| formula | space group | system | functional | Seebeck coefficient at 600 K (doping 1e+18 per cm³) [μV/K] | Seebeck coefficient at 600 K (doping 1e+19 per cm³) [μV/K] | Seebeck coefficient at 600 K (doping 1e+20 per cm³) [μV/K] | Seebeck coefficient at 600 K (doping 1e+21 per cm³) [μV/K] |
|---|---|---|---|---|---|---|---|
| monoclinic dithallium carbonate (Tl$_{2}$CO$_{3}$) | No. 12 | electron transport | HSE06 + spin-orbit coupling | -587 | -390 | -203 | -76 |